PET-OMat-S (machine-learned potential) predicts that C3 Ti2 Zr2 in #12 has a conventional cell volume (14 atoms) of 188.2 Å³.